First-principles data

Task: estimate the r2SCAN meta-GGA result for ScMgGe in Pnma.
Answer: mean Sc Bader volume 13.3 Å^3, mean Mg Bader volume 6.7 Å^3 and mean Ge Bader volume 38.6 Å^3

Q: What does r2SCAN meta-GGA give for SrPtSn3 in I4mm?
A: The mean Sr Bader volume is 20.8 Å^3, the mean Pt Bader volume is 28.9 Å^3 and the mean Sn Bader volume is 27.2 Å^3.

Q: What does r2SCAN+rVV10 give for Ga2Te3 in Cc?
A: The mean Ga Bader volume is 18.2 Å^3 and the mean Te Bader volume is 39.8 Å^3.

Task: estimate the r2SCAN+rVV10 result for Ba2Sr2BiSbO in I4mm.
Answer: mean Ba Bader volume 31.0 Å^3, mean Sr Bader volume 19.4 Å^3, mean Bi Bader volume 58.0 Å^3, mean Sb Bader volume 56.0 Å^3 and mean O Bader volume 17.8 Å^3

Task: estimate the r2SCAN+U result for FeRhSbO6 in P-31c.
Answer: mean Fe Bader volume 8.0 Å^3, mean Rh Bader volume 10.7 Å^3, mean Sb Bader volume 9.0 Å^3 and mean O Bader volume 11.7 Å^3

Q: What does r2SCAN+rVV10 give for Na2AgBr3 in Immm?
A: The mean Na Bader volume is 9.3 Å^3, the mean Ag Bader volume is 20.4 Å^3 and the mean Br Bader volume is 36.7 Å^3.

Q: What does r2SCAN meta-GGA give for CsSbF6 in R-3m?
A: The mean Cs Bader volume is 35.8 Å^3, the mean Sb Bader volume is 8.2 Å^3 and the mean F Bader volume is 17.7 Å^3.

Task: estimate the r2SCAN meta-GGA result for Hf5Ir3 in P6122.
Answer: mean Hf Bader volume 14.8 Å^3 and mean Ir Bader volume 25.9 Å^3

Q: What does r2SCAN meta-GGA give for Nb4GaGeC2 in P-6m2?
A: The mean Nb Bader volume is 13.3 Å^3, the mean Ga Bader volume is 19.7 Å^3, the mean Ge Bader volume is 19.4 Å^3 and the mean C Bader volume is 11.4 Å^3.

Q: What does r2SCAN meta-GGA give for Pd3Pt2Sb in Cmmm?
A: The mean Pd Bader volume is 14.8 Å^3, the mean Pt Bader volume is 17.4 Å^3 and the mean Sb Bader volume is 15.7 Å^3.

Task: estimate the r2SCAN+rVV10 result for C13H12N4O2S2 in P-1.
Answer: mean C Bader volume 9.1 Å^3, mean H Bader volume 6.0 Å^3, mean O Bader volume 13.2 Å^3, mean N Bader volume 15.2 Å^3 and mean S Bader volume 24.7 Å^3

Task: estimate the r2SCAN meta-GGA result for Fe7Ir in Im-3m.
Answer: mean Fe Bader volume 11.3 Å^3 and mean Ir Bader volume 18.5 Å^3

Task: estimate the r2SCAN meta-GGA result for Mg16Al12F in Cm.
Answer: mean Mg Bader volume 8.4 Å^3, mean Al Bader volume 35.4 Å^3 and mean F Bader volume 13.8 Å^3

Task: estimate the r2SCAN+rVV10 result for Au2HfTe3 in P21/m.
Answer: mean Au Bader volume 22.8 Å^3, mean Hf Bader volume 14.4 Å^3 and mean Te Bader volume 34.6 Å^3

Task: estimate the r2SCAN+U result for Sr3Fe2ZrO9 in P-3m1.
Answer: mean Sr Bader volume 15.8 Å^3, mean Fe Bader volume 6.7 Å^3, mean Zr Bader volume 9.5 Å^3 and mean O Bader volume 12.6 Å^3

Q: What does r2SCAN meta-GGA give for Fe3RhSb8 in P2/m?
A: The mean Fe Bader volume is 13.4 Å^3, the mean Rh Bader volume is 18.7 Å^3 and the mean Sb Bader volume is 24.7 Å^3.

Task: estimate the r2SCAN meta-GGA result for Cu2Au4Al3 in C2/c.
Answer: mean Cu Bader volume 13.0 Å^3, mean Au Bader volume 23.4 Å^3 and mean Al Bader volume 6.9 Å^3

Task: estimate the r2SCAN meta-GGA result for Ca4CdO5 in I4/m.
Answer: mean Ca Bader volume 11.4 Å^3, mean Cd Bader volume 15.2 Å^3 and mean O Bader volume 15.0 Å^3

Q: What does r2SCAN meta-GGA give for Cu3Ge in Imm2?
A: The mean Cu Bader volume is 11.8 Å^3 and the mean Ge Bader volume is 14.7 Å^3.

Q: What does r2SCAN meta-GGA give for Rb2Se3O7 in P-1?
A: The mean Rb Bader volume is 27.0 Å^3, the mean Se Bader volume is 16.5 Å^3 and the mean O Bader volume is 17.6 Å^3.

Q: What does r2SCAN meta-GGA give for Sc4GaO in Cmcm?
A: The mean Sc Bader volume is 15.0 Å^3, the mean Ga Bader volume is 34.1 Å^3 and the mean O Bader volume is 11.8 Å^3.

Task: estimate the r2SCAN meta-GGA result for Sc3CoNi2 in P4/mmm.
Answer: mean Sc Bader volume 10.8 Å^3, mean Co Bader volume 20.4 Å^3 and mean Ni Bader volume 20.4 Å^3

Task: estimate the r2SCAN+rVV10 result for C20H26Cl4F2N8P4 in P-1.
Answer: mean C Bader volume 9.5 Å^3, mean H Bader volume 6.5 Å^3, mean P Bader volume 4.0 Å^3, mean N Bader volume 15.3 Å^3, mean Cl Bader volume 31.7 Å^3 and mean F Bader volume 16.1 Å^3

Q: What does r2SCAN meta-GGA give for FeNiB in Pnma?
A: The mean Fe Bader volume is 9.3 Å^3, the mean Ni Bader volume is 9.7 Å^3 and the mean B Bader volume is 8.1 Å^3.

Task: estimate the r2SCAN meta-GGA result for Zr2CoPd in C2/m.
Answer: mean Zr Bader volume 14.6 Å^3, mean Co Bader volume 18.5 Å^3 and mean Pd Bader volume 22.7 Å^3

Q: What does r2SCAN meta-GGA give for CaLa2Ru in R-3m?
A: The mean Ca Bader volume is 46.3 Å^3, the mean La Bader volume is 33.9 Å^3 and the mean Ru Bader volume is 30.2 Å^3.

Task: estimate the r2SCAN meta-GGA result for Ti15Si9C in P63mc.
Answer: mean Ti Bader volume 10.9 Å^3, mean Si Bader volume 21.3 Å^3 and mean C Bader volume 13.3 Å^3

Q: What does r2SCAN meta-GGA give for Zn4GaAl4 in I4/mmm?
A: The mean Zn Bader volume is 15.9 Å^3, the mean Ga Bader volume is 18.9 Å^3 and the mean Al Bader volume is 14.3 Å^3.

Task: estimate the r2SCAN meta-GGA result for LiPd2Tl in I4/mmm.
Answer: mean Li Bader volume 3.4 Å^3, mean Pd Bader volume 20.3 Å^3 and mean Tl Bader volume 20.5 Å^3

Task: estimate the r2SCAN meta-GGA result for Ni2Sn2Sb in P21/m.
Answer: mean Ni Bader volume 14.0 Å^3, mean Sn Bader volume 21.5 Å^3 and mean Sb Bader volume 23.0 Å^3

Task: estimate the r2SCAN meta-GGA result for Sc3Bi2Se in Fddd.
Answer: mean Sc Bader volume 12.5 Å^3, mean Bi Bader volume 39.6 Å^3 and mean Se Bader volume 32.2 Å^3

Task: estimate the r2SCAN meta-GGA result for orthorhombic SrCeO3.
Answer: mean Sr Bader volume 17.2 Å^3, mean Ce Bader volume 15.6 Å^3 and mean O Bader volume 15.6 Å^3